Calculated properties

cubic Laves phase LuAl2 [Fd-3m] | r2SCAN | second-order elastic constant C<sub>11</sub> 200 GPa | second-order elastic constant C<sub>12</sub> 36.7 GPa | second-order elastic constant C<sub>44</sub> 67.1 GPa
Ca3Nb2O8 [R-3m] | r2SCAN (remark: without LO-TO splitting) | top zone-centre optical mode 904 1/cm
Ba<sub>2</sub>MgNpO<sub>6</sub> [Fm-3m] | r2SCAN+U | NN Np–O separation 2.07 angstrom | NN Mg–O separation 2.11 angstrom | NN Ba–O separation 2.95 angstrom
LuO<sub>4</sub>Y (010) surface [Cm], outermost layer LuO4Y, subsurface LuO4Y | r2SCAN | outward relaxation of surface Lu atoms relative to the slab center -0.20 angstrom | outward relaxation of surface Y atoms relative to the slab center -0.10 angstrom
C<sub>13</sub>H<sub>16</sub>Ru [P-1] | r2SCAN+rVV10 | second-order elastic constant C<sub>45</sub> 0.4 GPa | second-order elastic constant C<sub>46</sub> -2.5 GPa | second-order elastic constant C<sub>56</sub> -0.4 GPa
ordered Si<sub>0.5</sub>Ge<sub>0.5</sub> [F-43m], Ta<sub>i</sub> migration, ordered zinc-blende, 1+ charge state, unpaired electrons: 2 | HSE06 | 3D migration energy barrier E<sub>m</sub> 2.04 eV
Pd2Au3In3 [Pbam], (041) surface | r2SCAN+rVV10 | WF 4.71 eV
amorphous La<sub>0.55</sub>Al<sub>0.4</sub>Ta<sub>0.05</sub>O<sub>1.55</sub> | r2SCAN+rVV10 (remark: a learned potential made the glass) | isochoric specific heat capacity from harmonic phonons at 100 K 0.181 J/(g K) | isochoric specific heat capacity from harmonic phonons at 150 K 0.261 J/(g K) | isochoric specific heat capacity from harmonic phonons at 200 K 0.322 J/(g K) | isochoric specific heat capacity from harmonic phonons at 250 K 0.367 J/(g K) | isochoric specific heat capacity from harmonic phonons at 300 K 0.400 J/(g K) | isochoric specific heat capacity from harmonic phonons at 400 K 0.443 J/(g K)
F<sub>2</sub>OZr [Pca2<sub>1</sub>], hole-type charge carriers | r2SCAN+SOC | largest ratio of power factor to scattering time at 300 K 9.6 ×10¹⁰ W/(m K² s) | largest ratio of power factor to scattering time at 600 K 27 ×10¹⁰ W/(m K² s) | largest ratio of power factor to scattering time at 900 K 38 ×10¹⁰ W/(m K² s)
ZrIn3 [Pm-3m] | r2SCAN | perceptual lightness L* 81 | CIELAB red-green coordinate a* -5 | b* 4 | C* (CIELAB color) 6
Fe<sub>7</sub>Ga<sub>3</sub> [C2/m] | r2SCAN | fractional change in magnetic moment per fractional change in volume 0.71 | K 150 GPa
I<sub>8</sub>In<sub>2</sub>Mn [C2/m] | r2SCAN+U+rVV10 | heat of formation -0.65 eV/atom